| formula | space group | system | theory | remark | result |
|---|---|---|---|---|---|
| LaIrO4 | P21/c | - | GGA-PBEsol | - | density of states N(E) averaged over approximately E_F ± 0.4 eV 0.646 states/eV per atom |
| Bi2Te3-type In2Te3 | - | sodium-for-indium substitution, on 1 of 14 sublattice sites | r2SCAN-L | doubtful: the cells may differ in a second way, such as a distortion that only some of them made, so their differences needn't come from the stated change | density of states N(E) averaged over approximately E_F ± 0.4 eV 0.408 states/eV per atom |
| rhombohedral As1 Ba2 Ga1 Pd6 | #166 | - | HSE | doubtful: the average over energy may be far from the value at the Fermi level itself, and can even change the other way | density of states N(E) averaged over approximately E_F ± 0.4 eV 0.205 states/eV per atom |
| trigonal ordered PtS0.2SeTe0.8 | #156 | - | rVV10 | - | density of states N(E) averaged over approximately E_F ± 0.4 eV 0.359 states/eV per atom |
| TaNbN2 | Pmm2 | Pmm2 order with 33% unlike pairs | MVS | - | density of states N(E) averaged over approximately E_F ± 0.4 eV 0.113 states/eV per atom |
| antiperovskite Co3InN | - | bismuth-for-indium substitution, on 1 of 7 sublattice sites | GGA-PBEsol | - | density of states N(E) averaged over approximately E_F ± 0.4 eV 0.791 states/eV per atom; spin polarization near the Fermi level -41.33 %; total magnetic moment per cell 19.04 Bohr magnetons; largest atomic spin magnetic moment 0.900 Bohr magnetons |
| monoclinic Ag2 Co2 Cu3 | #8 | lead-for-silver substitution (next to 4 Ag, 5 Co and 3 Cu), on 1 of 10 sublattice sites | HSE | - | density of states N(E) averaged over approximately E_F ± 0.4 eV 0.251 states/eV per atom |
| Ta2Mn | I4/mcm | - | HISS | - | density of states N(E) averaged over approximately E_F ± 0.4 eV 0.586 states/eV per atom; spin polarization near the Fermi level 15.34 %; largest atomic spin magnetic moment 3.462 Bohr magnetons |
| monoclinic Fe1 Nb2 Ti2 V1 | #12 | - | WC | - | density of states N(E) averaged over approximately E_F ± 0.4 eV 0.987 states/eV per atom |
| orthorhombic O8 Ta3 | #51 | ε_[010] = -0.75%, uniaxial | GGA-PBEsol | - | density of states N(E) averaged over approximately E_F ± 0.4 eV 0.422 states/eV per atom; E_strained − E_unstrained 1.288 meV per atom; longitudinal stress in uniaxial tension (+) or compression (−) -4.203 GPa |
| cubic Cu4 N12 O1 P6 | #217 | - | LDA | - | density of states N(E) averaged over approximately E_F ± 0.4 eV 0.553 states/eV per atom; spin polarization near the Fermi level -25.20 %; largest atomic spin magnetic moment 0.465 Bohr magnetons |
| tetragonal Mn3 Pd12 V1 | #123 | - | GGA-PBEsol | - | density of states N(E) averaged over approximately E_F ± 0.4 eV 0.930 states/eV per atom; spin polarization near the Fermi level 12.71 %; largest atomic spin magnetic moment 3.852 Bohr magnetons |